Calculated properties

AlAgS2 (space group P3m1)
functional: vdW-DF3-opt2
conventional cell volume (Z = 1): 73.34 Å³

Co14FeMn (space group Cmmm)
functional: r2SCAN meta-GGA
unit-cell volume: 357.1 Å³
number of atoms in the cell: 32